Calculated properties

cubic TaRu2In [Fm-3m]
functional: BEEF-vdW
calculated VBM–CBM gap: 0.0 eV

orthorhombic Cs4K2Rb2SeS3 [Fmm2]
functional: r2SCAN meta-GGA
calculated VBM–CBM gap: 2.2 eV

triclinic LiI2Br [P1]
functional: HSE06 hybrid DFT
calculated VBM–CBM gap: 1.9 eV

monoclinic CuSi2P3 [Cc]
functional: DD-RSH-CAM with spin-orbit coupling
calculated VBM–CBM gap: 0.9 eV

Se [Cmme]
functional: rVV10
remark: doubtful: it relaxed to a cell whose proportions differ from the given one's by over 8%
calculated VBM–CBM gap: 0.1 eV
experimental value: Se (hexagonal tellurium structure): band gap 1.8 eV (298 K)

orthorhombic C11H8N2 [Fdd2]
functional: r2SCAN+rVV10
calculated VBM–CBM gap: 3.1 eV

trigonal Ti4S3SeTe4 [P3m1], on the lattice of Mo4S3SeTe4
functional: rev-vdW-DF2
calculated VBM–CBM gap: 0.0 eV

Sc2SiS [R-3m]
functional: r2SCAN meta-GGA
calculated VBM–CBM gap: 0.0 eV

Sr3CeS7 [Imm2]
functional: HSE06 hybrid DFT
calculated VBM–CBM gap: 2.0 eV

tetragonal CuHg2GaS4 [I-4]
functional: r2SCAN meta-GGA
calculated VBM–CBM gap: 0.2 eV

orthorhombic V5Ru6Pd [Immm]
functional: r2SCAN meta-GGA
calculated VBM–CBM gap: 0.0 eV

triclinic InAl2Ga3N6 [P1]
functional: HSE06 hybrid DFT
calculated VBM–CBM gap: 3.4 eV